Q: What does r2SCAN + SOC give for SnLi2Se3 in Cc?
A: The thermopower of the undoped material at 900 K assuming DOS-proportional scattering is -821 uV/K.